Calculated properties

DFT-HSE06 run on 9R perovskite barium metasilicate, interstitial Si (remark: further charges may be stable) finished: transition level above valence band (+4/+2) = 1.52 eV, transition level below conduction band (+4/+2) = 3.79 eV, transition level above valence band (+2/0) = 3.96 eV, transition level below conduction band (+2/0) = 1.35 eV
DFT-r2SCAN run on KH3PO3F (space group P21/c) finished: elastic constant (C44) = 11.7 GPa, elastic constant (C55) = 10.5 GPa, elastic constant (C66) = 9.0 GPa, elastic constant (C15) = 1.3 GPa, elastic constant (C25) = 1.8 GPa, elastic constant (C35) = 2.7 GPa
DFT-r2SCAN run on CuIr2Ni2 (space group P-1) finished: mean Bader basin volume (Ni) = 10.1 Å³, mean Bader basin volume (Ir) = 15.3 Å³, mean Bader basin volume (Cu) = 10.4 Å³
r2SCAN+rVV10 run on La4BiAs2Se (space group P2/m) finished: absorption of a small sphere in water (400 to 700 nm) = 10 μm²/μm³, absorption of a small sphere in water (700 to 1350 nm) = 4.2 μm²/μm³
DFT-r2SCAN run on BaCu(PO4)F (space group P212121) finished: energy of formation = -2.58 eV per atom
DFT-r2SCAN run on C3Ta5V (space group P3m1) finished: density of states within about 0.2 eV of the Fermi level = 0.280 states/eV per atom
DFT-HSE06 run on AsCoZr (space group Pnma) finished: sizes of the largest moments within atomic spheres (Co) = 1.23 μB
DFT-r2SCAN run on B2EuN2Rh2Y (space group P4mm) finished: magnetisation = 0.75 T, spin polarisation at Fermi level = 65 %